DFT results

With r2SCAN+rVV10, we obtain for delta-molybdenum mononitride [P63mc, no. 186] an adhesion energy per unit area on Mg(0001) calculated with r2SCAN+rVV10 of 2.27 J/m2 and a W_ad/W_coh with Mg(0001) (r²SCAN+rVV10) of 1.599.